Calculated properties

bandylite (CuBO4H4Cl) | DFT (r2SCAN) | effective mass of holes in the a–b plane: 12 mₑ | mh* (∥ c): 0.75 mₑ
YTm2HoN4 (P2/m, No. 10) | DFT (r2SCAN) | mh at 3° to the (001) plane normal: 0.49 mₑ | hole effective mass perpendicular to that direction: 0.48 mₑ
Lu2PoO2 (I4/mmm) | DFT (r2SCAN) | effective mass of holes in the a–b plane: 0.23 mₑ | mh* (∥ c): 13 mₑ
NpSm2K2Se6 (C2/m, No. 12) | r²SCAN+rVV10 | effective hole mass parallel to a: 2.7 mₑ | hole effective mass along b: 11 mₑ
Hf2ON2 (P2/c) | DFT (r2SCAN) | effective mass of holes at an angle of 6° to [101]: 0.74 mₑ | effective mass of holes at an angle of 12° to [10−1]: 1.7 mₑ | hole effective mass along b: 2.1 mₑ
Sc2(TeO3)3 (scandium tellurite) (Pnma, No. 62) | DFT (r2SCAN) | effective hole mass parallel to a: 1.2 mₑ | mh* (∥ c): 28 mₑ | hole effective mass along b: 32 mₑ
KCaMnCl6 (C2/c) | r²SCAN+U+rVV10 | effective hole mass along a direction 28° from the a axis: 7.2 mₑ | hole effective mass along b: 29 mₑ | effective mass of holes at an angle of 2° to [101]: 33 mₑ
Na2NdSmS4 (P2/m) | DFT (r2SCAN) | hole effective mass perpendicular to the bc plane: 0.98 mₑ | hole effective mass along b: 1.9 mₑ | mh* (∥ c): 1.9 mₑ